Q: What does r²SCAN+rVV10 give for Bi₂HgPt (P4/mmm)?
A: The net moment is 0.00 μB per atom.

Q: What does DFT-r2SCAN give for Na₄O₃Sn (P1̄)?
A: The net moment is 0.00 μB per atom.

Q: What does DFT-r2SCAN give for IrMnSi₂Zr₂ (Pmn2₁)?
A: The net moment is 0.00 μB per atom.

Q: What does DFT-r2SCAN give for Hg3Cd3Sb4Se12 (R3)?
A: The net moment is 0.00 μB per atom.

Q: What does r²SCAN+rVV10 give for CrCuSe₄Sn (Imma)?
A: The net moment is 0.00 μB per atom.

Q: What does DFT-r2SCAN give for RhBO3 (P63/m)?
A: The net moment is 0.00 μB per atom.

Task: estimate the DFT-r2SCAN result for InPt (P6₃/mmc).
Answer: net moment 0.00 μB per atom

Task: estimate the DFT-r2SCAN result for Cs₂I₆SbTl (R3̄).
Answer: net moment 0.00 μB per atom

Task: estimate the r²SCAN+rVV10 result for BK₂NaP₂ (C2/m).
Answer: net moment 0.00 μB per atom

Task: estimate the DFT-r2SCAN result for CsH₃Se₁₀Si₄ (R3).
Answer: net moment 0.00 μB per atom

Q: What does DFT-PBE give for the CoMnNiPd (1 1 0) surface (Pmm2) (d_slab = 4.3 Å)?
A: The net moment is 1.69 μB per atom.

Q: What does r²SCAN+U give for SrLa3Fe4O12 (Pm)?
A: The net moment is 0.00 μB per atom.

Task: estimate the r²SCAN+rVV10 result for Ba₂F₂Se (P3̄m1).
Answer: net moment 0.00 μB per atom

Task: estimate the optB86b-vdW result for rock-salt SSn (Fm3̄m).
Answer: net moment 0.00 μB per atom

Task: estimate the DFT-r2SCAN result for O4-CoLiO₂ (P6₃mc).
Answer: net moment 0.00 μB per atom

Task: estimate the DFT-r2SCAN result for Li4BN2(N3) (P2/m).
Answer: net moment 0.00 μB per atom

Task: estimate the HSE06+D3 result for La2GeI2 (P-3m1).
Answer: net moment 0.00 μB per atom

Task: estimate the DFT-r2SCAN result for F₆Na₃Tl (P3̄c1).
Answer: net moment 0.00 μB per atom

Q: What does DFT-r2SCAN give for Ni₂Sb₃Te (R3̄)?
A: The net moment is 0.00 μB per atom.

Task: estimate the r²SCAN+rVV10 result for ordered K₀.₅Na₀.₅BeF₃ (C2/c).
Answer: net moment 0.00 μB per atom

Q: What does DFT-r2SCAN give for SrLu2HfO6 (P21)?
A: The net moment is 0.00 μB per atom.

Task: estimate the DFT-PBE result for Ba2La2S5 (C2/m).
Answer: net moment 0.00 μB per atom

Q: What does DFT-r2SCAN give for GeLi₂O₃ (Cc)?
A: The net moment is 0.00 μB per atom.

Task: estimate the DFT-r2SCAN result for Al₃Cu₂Y (P6/mmm).
Answer: net moment 0.00 μB per atom

Task: estimate the DFT-r2SCAN result for Li₅Mn₂N₄ (P4̄2m).
Answer: net moment 0.00 μB per atom

Task: estimate the DFT-PBE result for FeN₂W (P6₃/mmc).
Answer: net moment 0.00 μB per atom

Task: estimate the r²SCAN+rVV10 result for CsSnBr3 (R-3c).
Answer: net moment 0.00 μB per atom

Q: What does PBE+D3 give for N₂O₃S₆ (P1)?
A: The net moment is 0.00 μB per atom.

Task: estimate the DFT-r2SCAN result for α-MnSe.
Answer: net moment 0.00 μB per atom

Q: What does r²SCAN+U give for BaCo3Al2O7 (Cm)?
A: The net moment is 0.23 μB per atom.

Q: What does DFT-r2SCAN give for HfZnGeSi (P4/nmm)?
A: The net moment is 0.00 μB per atom.

Task: estimate the DFT-r2SCAN result for AsCsO₄Sr (Cmcm).
Answer: net moment 0.00 μB per atom